First-principles data

When intermetallic V₃Mn (Fm-3m) is calculated with PBEsol, the unit cell volume (Z = 4) is 194.8 Å³ and the volume per atom is 12.18 Å³.
We ran r²SCAN+rVV10 on the copper aluminum telluride CuAlTe₂ (P2₁/c) and found that its unit cell volume (16 atoms) is 448.8 Å³.
We ran r2SCAN on HfZrCN (P4/mmm) and found that its unit cell volume (4 atoms) is 49.12 Å³.
When the hafnium niobium nitride Hf₃NbN₄ (Pm-3m) is calculated with PBEsol, the unit cell volume (8 atoms) is 89.22 Å³.
We ran HSE06 on antifluorite Ca₂Ge and found that its unit cell volume (Z = 4) is 373.7 Å³.
We ran GFN1-xTB (tight binding) on GeSi8C (R3m) and found that its unit cell volume (hexagonal axes, 30 atoms) is 598.7 Å³.
When the ruthenium sulfide RuS₂ (P-3m1) is calculated with PBE+D3(BJ), the unit cell volume is 48.37 Å³ and the number of atoms in the cell is 3.
We ran OFR2 on HfPo (P6₃/mmc) and found that its unit cell volume (4 atoms) is 98.45 Å³.
We ran PBE on InBNP (P3m1) and found that its unit cell volume (Z = 1) is 56.48 Å³.
When cubic BaSi₂ is calculated with vdW-DF3-opt2, the unit cell volume is 303.8 Å³ and the number of formula units Z is 4.
We ran PET-OMAD-S+D3(BJ) (machine-learned potential) on ordered CsPbI₂.₅Br₀.₅ (I4/mmm) and found that its unit cell volume is 899.9 Å³ and its number of atoms in the cell is 20.
When CsScO2 (P63/mmc) is calculated with r2SCAN, the unit cell volume is 129.0 Å³ and the number of atoms in the cell is 8.
We ran r2SCAN on intermetallic La₂Au (Fm-3m) and found that its unit cell volume (12 atoms) is 400.6 Å³.
We ran r²SCAN+rVV10 on the barium magnesium hydride Ba₂Mg₃H₁₀ (C2/m) and found that its unit cell volume is 751.2 Å³ and its number of formula units Z is 4.
When InSiS3 (P-31m) is calculated with HSE06, the unit cell volume is 253.5 Å³, the number of atoms in the cell is 10 and the volume per atom is 25.35 Å³.
We ran r2SCAN on the titanium indium carbide Ti₃InC (Cmmm) and found that its unit cell volume is 315.4 Å³ and its number of atoms in the cell is 20.
We ran r2SCAN on intermetallic PtCu (I4₁/amd) and found that its unit cell volume (8 atoms) is 108.8 Å³.
When the barium silver phosphide BaAgP₇ (P2₁/m) is calculated with r²SCAN+rVV10, the unit cell volume (Z = 2) is 449.3 Å³.
When Mg₂ZnPb₃Se₃Te₃ (P31m) is calculated with PBEsol, the unit cell volume (Z = 1) is 360.8 Å³.
When the strontium lanthanum hafnium oxide SrLa₂Hf₃O₉ (P-3m1) is calculated with SevenNet-0 (machine-learned potential), the unit cell volume is 213.2 Å³, the number of atoms in the cell is 15 and the volume per atom is 14.22 Å³.
When KAgZnSeS (P-1) is calculated with optB88-vdW, the unit cell volume (Z = 2) is 257.7 Å³.
When the cesium bismuth telluride CsBiTe₂ (R-3m) is calculated with r²SCAN+rVV10, the unit cell volume (hexagonal axes, 12 atoms) is 484.7 Å³ and the volume per atom is 40.39 Å³.
We ran r²SCAN+U on the sodium manganese oxide Na₄Mn₃O₈ (F222) and found that its unit cell volume (Z = 4) is 619.2 Å³.
When CoNi2Ga (P4/mmm) is calculated with r²SCAN+rVV10, the unit cell volume is 44.83 Å³, the number of formula units Z is 1 and the volume per atom is 11.21 Å³.
We ran r2SCAN on Mg3Rh2Al (Fd-3m) and found that its unit cell volume is 1599 Å³ and its number of formula units Z is 16.
We ran PBEsol on ZrO(SO₄) (I-4m2) and found that its unit cell volume is 177.9 Å³ and its number of formula units Z is 2.
When the vanadium tantalum carbide VTa₅C₆ (C2/m) is calculated with PET-MAD-S 1.6 (machine-learned potential), the unit cell volume is 258.3 Å³, the number of atoms in the cell is 24 and the volume per atom is 10.76 Å³.
When the calcium nickel silicide CaNi₃Si₂ (P6/mmm) is calculated with r2SCAN, the unit cell volume is 82.74 Å³ and the number of formula units Z is 1.
When rock-salt TaC is calculated with PBE, the unit cell volume is 89.66 Å³, the number of atoms in the cell is 8 and the volume per atom is 11.21 Å³.
We ran PET-OMAD-S (machine-learned potential) on GeCSi₆ (R3) and found that its unit cell volume (hexagonal axes, Z = 3) is 373.8 Å³.
When the cadmium magnesium zinc selenide CdMgZn₄Se₆ (P3m1) is calculated with LDA, the unit cell volume is 276.5 Å³ and the number of atoms in the cell is 12.
We ran PBEsol on half-Heusler SmNiBi and found that its unit cell volume is 270.5 Å³, its number of atoms in the cell is 12 and its volume per atom is 22.54 Å³.